Simulation summary

L21 InMnCu₂
functional: MACE-MPA-0 (a learned potential that was trained on PBE), at its own relaxed structure and not DFT's
volume of the unit cell (16 atoms): 242.2 Å³

CdSbP (No. 5)
functional: DFT (r2SCAN)
volume of the unit cell (Z = 4): 322.5 Å³
volume per atom: 26.88 Å³

AuAg₅F₈ (No. 82)
functional: DFT (r2SCAN)
volume of the unit cell: 393.4 Å³
number of atoms in the cell: 28

Ni₆Pd₃Fe₂Mn (No. 25)
functional: MACE-MPA-0 (machine-learned potential)
volume of the unit cell: 150.8 Å³
number of formula units Z: 1